Calculations on CaInMoF6 (P-31c) with r2SCAN+U yield a net magnetisation per formula unit of 3.00 μB.

With r2SCAN+rVV10, we obtain for CsCaSbSe$_4$ (P2$_1$) a net magnetisation per formula unit of 0.00 μB.

Calculations on Ti$_2$FeN (P6$_3$/mmc) with HSE12s yield a net magnetisation per formula unit of 1.25 μB.

Calculations on CeAlSn (I4$_1$md) with DFT-r2SCAN (remark: another spin order may be lower) yield a net magnetisation per formula unit of 1.08 μB.

Calculations on W$_4$Re (I4/m) with DFT-r2SCAN yield a net magnetisation per formula unit of 0.00 μB.

With DFT-r2SCAN, we obtain for La$_7$InNb$_{24}$O$_{72}$ (Cm) a net magnetisation per formula unit of 0.00 μB.

Calculations on Mn$_3$Ir$_4$ (I4/mmm) with DFT-r2SCAN yield a net magnetisation per formula unit of 0.00 μB.

With DFT-r2SCAN, we obtain for Al$_2$IrO$_5$ (Pnna) a net magnetisation per formula unit of 0.00 μB.